First-principles data

| Crystal | Space group | Functional | Spin contribution to the magnetization [T] |
|---|---|---|---|
| GaCo8 | No. 139 | r2SCAN + SOC | 1.62 |